{"formula": "orthorhombic MoSSe", "sg": "Pnma", "xc": "r²SCAN+D3(BJ)", "unit cell volume [Å³]": 231.8, "number of formula units Z": 4, "volume per atom [Å³]": 19.32}